DFT results

| Formula | Space group | Case | Functional | Remark | Result |
|---|---|---|---|---|---|
| Ti4MoRu3 | P4/mmm | - | r2SCAN | - | elastic shear modulus 92.0 GPa; modulus of elasticity 242 GPa; Poisson's ratio (μ) 0.31; crystal density 8.32 g/cm^3; hydrostatic bulk modulus 216 GPa; elastic anisotropy index Aᵁ 0.29 |
| YbFe4Al8 | I4/mmm | - | r2SCAN | - | elastic shear modulus 84.8 GPa; modulus of elasticity 204 GPa; Poisson's ratio (μ) 0.20; crystal density 5.37 g/cm^3; hydrostatic bulk modulus 113 GPa; elastic anisotropy index Aᵁ 0.33 |
| Ni<sub>3</sub>O<sub>4</sub> | Cmmm, No. 65 | - | r2SCAN+U | - | √⟨u²⟩ per Cartesian component for Ni at 298 K 0.059 Å; √⟨u²⟩ per Cartesian component for O at 298 K 0.066 Å |
| anti-CdCl2-type cesium monoxide | - | positive charge carriers (holes) | r2SCAN + spin-orbit coupling | - | absolute Seebeck coefficient S(T = 300 K) at doping level N = 1e+18 cm⁻³ 714 μV/K; absolute Seebeck coefficient S(T = 300 K) at doping level N = 1e+19 cm⁻³ 516 μV/K; absolute Seebeck coefficient S(T = 300 K) at doping level N = 1e+20 cm⁻³ 322 μV/K; absolute Seebeck coefficient S(T = 300 K) at doping level N = 1e+21 cm⁻³ 152 μV/K |
| InCrCl<sub>6</sub> | C2, No. 5 | - | r2SCAN+U+rVV10 | - | √⟨u²⟩ per Cartesian component for In at 298 K 0.125 Å; √⟨u²⟩ per Cartesian component for Cr at 298 K 0.116 Å; √⟨u²⟩ per Cartesian component for Cl at 298 K 0.137 Å |
| MnRhGe4 | I4/mcm | - | Meep, on r2SCAN | - | contrast of the reticle's dense line/space pattern 91.1 %; mask-induced best-focus difference between two pitches 11.1 nm |
| Pd<sub>4</sub>Ag<sub>3</sub>Sb | I4/mmm, No. 139 | - | r2SCAN | - | plasma frequency ω<sub>p</sub> 5.41 eV; square root of the mean-square Fermi velocity 7.77 ×10⁵ m/s; resistivity–mean free path product (ρλ) 13.5 ×10⁻¹⁶ Ω m²; smallest principal plasma frequency 4.74 eV; largest intraband plasma frequency 5.72 eV; resistivity × MFP along the best axis 11.9 ×10⁻¹⁶ Ω m² |
| AgCu(SeO<sub>4</sub>)<sub>2</sub> | P-1, No. 2 | - | r2SCAN | - | calculated hydrostatic deformation potential of the lowest direct gap (dE/d ln V) 2.65 eV; logarithmic derivative of the magnetic moment with respect to volume 0.04; hydrostatic bulk modulus 39.0 GPa |
| Y<sub>5</sub>Fe<sub>2</sub>Te<sub>2</sub> | Cmcm, No. 63 | - | r2SCAN+rVV10 | - | V<sub>zz</sub>(Te) 4.57 ×10²¹ V/m²; Te-site field-gradient asymmetry parameter 0.15 |
| Mn<sub>4</sub>GeSi<sub>3</sub> | R3, No. 146 | - | r2SCAN | - | crystal density 6.40 g/cm^3; E<sub>hull</sub> (compound itself excluded from the hull) 70 meV/atom; energy of cohesion 4.09 eV per atom; total DOS at the Fermi energy 0.29 per eV per atom |
| LaAgGa<sub>3</sub> | I4mm, No. 107 | - | r2SCAN | - | plasma frequency ω<sub>p</sub> 4.29 eV; square root of the mean-square Fermi velocity 6.87 ×10⁵ m/s; resistivity–mean free path product (ρλ) 20.1 ×10⁻¹⁶ Ω m²; smallest principal plasma frequency 3.57 eV; largest intraband plasma frequency 4.61 eV; resistivity × MFP along the best axis 17.5 ×10⁻¹⁶ Ω m² |
| vanadium aluminum carbide (0001) contact to titanium dioxide (101) [I4<sub>1</sub>/amd] | - | - | r2SCAN+rVV10 with HSE06 band edges | this method failed a lab check: a barrier's change between two metals on one substrate | electron Schottky barrier 0.14 eV; hole Schottky barrier 3.45 eV |
| Pd5Pt2Au | C2/m | - | r2SCAN | - | Pd–Pt nearest-neighbor distance 2.70 Å; Pd–Pd nearest-neighbor distance 2.72 Å; Pd–Au nearest-neighbor distance 2.74 Å |
| Sr<sub>3</sub>Ni<sub>4</sub>Ga<sub>4</sub> | I-43m, No. 217 | - | r2SCAN | - | plasma frequency ω<sub>p</sub> 2.55 eV; square root of the mean-square Fermi velocity 3.27 ×10⁵ m/s; resistivity–mean free path product (ρλ) 25.7 ×10⁻¹⁶ Ω m² |
| TlGa<sub>3</sub>I<sub>8</sub> | C2/m, No. 12 | - | r2SCAN+rVV10 | - | iodine 5p occupation number per atom 5.2; occupied I 5p band center relative to the valence band maximum -1.90 eV |
| TaS<sub>2</sub>H | R3m, No. 160 | 2D slab, 1 layer thick | HSE06+D3 | - | cleavage energy E<sub>cl</sub> 0.32 J m-2 |
| MgCd3Te4 | P21/m | - | MACE-MPA-0 (machine-learned potential) | - | ΔH<sub>f</sub> -0.43 eV per atom |
| Cu<sub>3</sub>B<sub>6</sub>O<sub>12</sub>·H<sub>2</sub>O | Fdd2, No. 43 | - | r2SCAN | - | magnetisation μ<sub>0M</sub> 0.12 T |
| thallium indium disulfide (10-12)/NaInS<sub>2</sub>(10-14) interface, coincidence cell 2 | - | - | r2SCAN+rVV10 with HSE06 band edges | - | VBO (film relative to the substrate) 0.780 eV; CBO (film relative to the substrate) -1.24 eV |
| cobalt arsenic sulfide | Pmn2<sub>1</sub>, No. 31 | S vacancy | r2SCAN with HSE06 band edges | - | zero-phonon line for electron capture in charge state 0 0.58 eV; lattice relaxation energy for electron capture by the 0 charge state 0.05 eV; emission peak energy for radiative electron capture in charge state 0 0.52 eV; FWHM at room temperature of the luminescence from electron capture by a centre of charge 0 0.12 eV |
| Mn<sub>2</sub>CuAl<sub>3</sub> | Cmmm, No. 65 | - | r2SCAN | - | calculated energy band gap 0.00 eV |
| CsIrZnH6 | P312 | - | r2SCAN | - | average volume per atom 13.5 Å³/atom |
| YNi4P2 | P42/mnm | - | r2SCAN | - | optical reflectivity R at 450 nm 40 %; optical reflectivity R at 550 nm 47 %; optical reflectivity R at 633 nm 53 %; optical reflectivity R at 650 nm 54 % |
| CuAu4Zn4 | I4/mmm | - | r2SCAN | - | interband ε<sub>2</sub> at 3 eV 8.3; interband ε<sub>2</sub> at 5 eV 4.6 |